{"compound": "NbCr4Sn", "space_group": "F-43m", "method": "r2SCAN", "interband imaginary permittivity ε″ at 0.5 eV": 16, "interband imaginary permittivity ε″ at 0.75 eV": 24, "interband imaginary permittivity ε″ at 1 eV": 44, "interband imaginary permittivity ε″ at 1.25 eV": 57, "interband imaginary permittivity ε″ at 1.5 eV": 55, "interband imaginary permittivity ε″ at 2 eV": 33}
{"compound": "InY2C", "space_group": "R-3m", "method": "r2SCAN", "interband ε_2 averaged over 800–2500 nm": 21}
{"compound": "Zn6Ba3Si4TeO20", "space_group": "C2/m", "system": "hole carriers", "method": "r²SCAN + SOC", "(PF/τ)_max (300 K) [×10¹⁰ W/(m K² s)]": 5.9, "(PF/τ)_max (600 K) [×10¹⁰ W/(m K² s)]": 7.8, "(PF/τ)_max (900 K) [×10¹⁰ W/(m K² s)]": 8.5}
{"compound": "rock salt barium oxide", "space_group": "Fm-3m", "system": "C replacing O, at the allowed chemical potentials that minimize its formation energy", "method": "r²SCAN with HSE06 band edges", "remark": "further charges may be stable", "formation energy at the VBM for charge state 0 [eV]": 3.22, "formation energy at the VBM for charge state -1 [eV]": 5.99}